Simulation summary

Formula, Space group, Case, Method, Remark, Result, experimental value
BaAg₂SiSe₄, I222, -, r2SCAN with spin–orbit coupling, "The undoped crystal's own electrons and holes change the coefficient by 10 μV/K or more up to 10¹⁸ per cm³ at 900 K, and the second set's often at heavier doping and lower temperature too. Those values hang on the gap, and on giving electrons and holes the same relaxation time. r2SCAN usually makes a gap too narrow. HSE06 gives these bands a gap of 1.23 eV", electrical conductivity per relaxation time σ/τ of the undoped material at 600 K 0.0015 ×10¹⁸ per Ω m s; electrical conductivity per relaxation time σ/τ of the undoped material at 900 K 0.031 ×10¹⁸ per Ω m s, -
Rb₂ZnCl₂F₂, I4/mmm, -, r2SCAN shifted to the HSE06 gap, -, absorption threshold for vertical transitions at α = 1 μm⁻¹ 6.08 eV; calculated onset–gap separation (E_onset − E_gap) 0.18 eV; absorption threshold for vertical transitions at α = 10 μm⁻¹ 6.95 eV; α_dir(589 nm) 0.00 per μm; ideal PCE at 0.5 μm absorber thickness (direct transitions only) 0.0 %, -
zinc blende cadmium telluride, -, indium-for-cadmium substitution adjacent to a vacant cadmium site (In(Cd)–Va(Cd)), HSE06, -, metastable (+1/0) donor level above the valence band 0.44 eV; metastable donor ionization energy (+1/0) 1.08 eV; metastable acceptor ionization energy (0/−1) 0.21 eV; metastable (0/−1) acceptor level below the conduction band 1.30 eV, -
Lu₂Y₂GaN₅, R3̄m, -, r2SCAN+D3(BJ), -, minimum optical phonon frequency ω_min at the Γ point (imaginary modes negative) 59.81 cm^-1; direction-averaged optical dielectric constant 9.038; n_∞ (orientational average) 3.006, -
YZrAg₆, Pmm2, -, r2SCAN, -, average Bader charge of Y 1.73 e; average Bader charge of Zr 1.60 e; average Bader charge of Ag -0.56 e, -
CaZn₂Ga₄, C2/m, -, r2SCAN, -, unscreened free-carrier plasma energy ħω_p 5.19 eV; unscreened plasma energy (minimum over polarisation directions) 3.45 eV; energy of the lowest plasmon mode 13.30 eV; −ε′/ε″ (633 nm) 0.19; fraction of incident sunlight absorbed by an opaque specimen 31 %; luminous transmittance of a 10 nm thick film 11 %, -
UGeSe, I4/mmm, -, LDA, -, electronic DOS in a window of about ±0.2 eV centered on the Fermi energy 1.818 states/eV per atom; spin polarization P close to the Fermi level 68.90 %; maximum atom-resolved spin moment 1.543 Bohr magnetons, "ordered moment 0.3 μB (UGeTe type, for U)"
NaAt·2H₂O, P1̄, -, r2SCAN+rVV10, -, volume per atom 15.6 Å³ per atom, -
K2NiCr2Se6, C2/m, -, r2SCAN, -, m_e* 3.50 m₀, -
P-3m1 Ta2C(0001) on Fm-3m SrF2(111), -, -, r2SCAN+rVV10 with HSE06 band edges, this method failed a lab check: a barrier's change between two metals on one substrate, n-SBH 2.86 eV; p-SBH 6.21 eV, -
V6Ge5, Ibam, -, r2SCAN, -, stiffness matrix element C44 76.7 GPa; stiffness matrix element C55 106 GPa; stiffness matrix element C66 92.6 GPa, -
TiNb4C4, I4/m, (001) surface, PBEsol, -, workfunction 3.85 eV, -